VWZn in P3m1, -2% biaxial strain in the (11-20) plane by PBEsol+DMFT → Sommerfeld coefficient γ 5.469 mJ/(mol K²)